{"formula": "α-O", "case": "started as C2/c", "xc": "r²SCAN", "remark": "doubtful: it includes the strain energy of another functional's geometry", "relative total energy (C2/m phase taken as zero) [meV atom⁻¹]": -1.92}
{"formula": "Ba2Pd2In3", "sg": "C2/m", "xc": "r²SCAN", "plasma frequency [eV]": 3.39, "r.m.s. Fermi speed [×10⁵ m/s]": 4.69, "λ × ρ_0 [×10⁻¹⁶ Ω m²]": 22.3, "smallest principal plasma frequency [eV]": 2.75, "largest principal plasma frequency [eV]": 4.06, "ρλ product along the best axis [×10⁻¹⁶ Ω m²]": 16.6}
{"formula": "ordered W0.5Mo0.5Si", "sg": "P-6m2", "xc": "PET-OMAD-S (machine-learned potential)", "bulk modulus [GPa]": 208}
{"formula": "AlHf2NbO8", "sg": "I-4m2", "case": "-2.4% biaxial strain in the (001) plane", "xc": "HLE17", "median photon energy of the optical transitions [eV]": 8.351}
{"formula": "CdZnSn2O6", "sg": "R3", "case": "on the lattice of CoZnSn2O6", "xc": "DFT-LDA", "calculated band gap E_g [eV]": 1.65}
{"formula": "rhombohedral CuInO2(11-20)/trirutile-type Bi2MgO6(110) junction", "xc": "r2SCAN+rVV10", "work of separation [J/m^2]": 2.11, "shortest nearest-neighbour distance across the interface [Å]": 1.83, "interface dipole Δ [eV]": -2.67}
{"formula": "α-Al(110)/tetragonal PbTiO3(100) junction", "xc": "r2SCAN+rVV10", "shortest nearest-neighbour distance across the interface [Å]": 1.80, "interface dipole Δ [eV]": 1.38}
{"formula": "α-Dy", "xc": "DFT-LDA", "aggregate shear modulus [GPa]": 26.1, "polycrystalline Young's modulus E [GPa]": 66.0, "Poisson's ratio of a randomly oriented polycrystal": 0.265, "stiffness matrix element C11 [GPa]": 81.2, "stiffness matrix element C12 [GPa]": 24.5, "stiffness matrix element C13 [GPa]": 29.9, "experiment": "shear modulus = 24.7 GPa (α, hcp, 300 K), Young's modulus = 61.4 GPa (α (hcp), 300 K), Poisson's ratio = 0.243 (derived from other measured elastic data), C11 = 74.3 GPa (single crystal, 300 K), C12 = 26.16 GPa (α, hcp, single crystal, 298 K, adiabatic), C13 = 22.33 GPa (hexagonal, single crystal, 298 K)"}
{"formula": "WO(P2O7)", "sg": "C2/m", "case": "conduction-band electrons", "xc": "r2SCAN + SOC", "S at carrier concentration 1e+18 cm⁻³ and T = 600 K [uV/K]": -741, "S at carrier concentration 1e+19 cm⁻³ and T = 600 K [uV/K]": -542, "S at carrier concentration 1e+20 cm⁻³ and T = 600 K [uV/K]": -345, "S at carrier concentration 1e+21 cm⁻³ and T = 600 K [uV/K]": -151}
{"formula": "Hf2ZrNi4Sb4", "sg": "I-42m", "xc": "r²SCAN", "remark": "doubtful: the k-points may have missed a band edge, or a crossing of bands", "electron band mass [m0]": 1.16}
{"formula": "Ta5Fe", "sg": "P4/mmm", "xc": "PBEsol+DMFT", "largest local d moment surviving at long times in the paramagnet [μB]": 0.470, "highest instantaneous on-site magnetic moment of the d electrons [μB]": 1.828, "quasi-particle mass in units of the bare band mass": 1.198}
{"formula": "Rb2Cd(SeO3)2", "sg": "R-3m", "xc": "HSE", "optical dielectric constant": 2.95, "optical index n": 1.72, "optical anisotropy Δn": 0.154, "sub-gap reflectivity R": 0.070, "electronic polarizability α_e [Å³ per formula unit]": 17.7}
{"formula": "Ba5P2O2", "sg": "Fmmm", "xc": "r2SCAN+rVV10", "remark": "without LO-TO splitting", "top zone-centre optical mode [1/cm]": 388}
{"formula": "RbMg2In2Cl7", "sg": "C2/m", "xc": "r2SCAN+rVV10 shifted to the HSE06 gap", "refractive index extrapolated to infinite wavelength": 1.88, "optical dielectric constant": 3.53, "refractive index n (λ = 589 nm)": 1.93, "long-wavelength birefringence": 0.016, "double refraction for 589 nm light": 0.018, "Abbe number": 22}
{"formula": "Bi4GeTe7", "sg": "P-3m1", "case": "conduction-band electrons", "xc": "r2SCAN + SOC", "remark": "The undoped crystal's own electrons and holes change the coefficient by 10 μV/K or more up to 10¹⁹ per cm³ at 300 K, up to 10¹⁹ at 600 K and up to 10²⁰ at 900 K, and the second set's often at heavier doping and lower temperature too. Those values, of which some even have their sign reversed, hang on the gap, and on giving electrons and holes the same relaxation time. r2SCAN can close a real gap. HSE06 gives these bands a gap of 0.01 eV", "S at carrier concentration 1e+19 cm⁻³ and T = 600 K [uV/K]": -41, "S at carrier concentration 1e+20 cm⁻³ and T = 600 K [uV/K]": -101}
{"formula": "B1 LiF(100)/tetragonal AgAlSe2(101) junction", "xc": "r2SCAN+rVV10", "work of separation [J/m^2]": 0.404, "shortest nearest-neighbour distance across the interface [Å]": 1.78, "interface dipole Δ [eV]": -2.35}
{"formula": "(10-10)-oriented ordered Mg0.5Cd0.5Te surface", "sg": "P3m1", "case": "CdTe-terminated, with MgTe beneath, from the bulk band edges", "xc": "HSE", "surface ionisation energy [eV]": 6.08}
{"formula": "SnGe2As4", "sg": "P-42m", "xc": "r2SCAN+rVV10", "minimum Ge–As interatomic distance [Å]": 2.48, "minimum Sn–As interatomic distance [Å]": 2.62}
{"formula": "CsKI2O6", "sg": "Pm", "case": "+1.5% biaxial strain in the (001) plane", "xc": "DD-RSH-CAM", "calculated E_g^dir [eV]": 5.984}
{"formula": "Cu2B2SeS3", "sg": "C2", "xc": "HSE", "optical dielectric constant": 7.16, "optical index n": 2.68, "optical anisotropy Δn": 0.068, "sub-gap reflectivity R": 0.208, "electronic polarizability α_e [Å³ per formula unit]": 18.9}
{"formula": "ordered Ga1.75Al0.25O3", "sg": "P-1", "case": "Ga vacancy, site 2i at 0.09 0.09 0.7", "xc": "HSE", "(-2/-3) CTL above the VBM [eV]": 1.82, "(-2/-3) CTL below the CBM [eV]": 2.56}
{"formula": "AgNiF3", "sg": "R-3", "xc": "r2SCAN+U", "width of the fully spin-polarized energy window below the VBM [eV]": 0.18, "fully spin-polarised energy range at the bottom of the conduction band [eV]": 0.09}
{"formula": "Mn6O11F", "sg": "C2", "xc": "r2SCAN+U", "PDOS(E_F) of manganese 3d orbitals per eV per atom of Mn": 0.20, "PDOS(E_F) of oxygen 2p orbitals per eV per atom of O": 0.049, "PDOS(E_F) of fluorine 2p orbitals per eV per atom of F": 0.038}
{"formula": "Ba2Rh3AgBi4", "sg": "P-4m2", "xc": "r2SCAN+rVV10", "reflection dip wavelength λ_dip [nm]": 480, "reflectivity at the dip wavelength [%]": 29}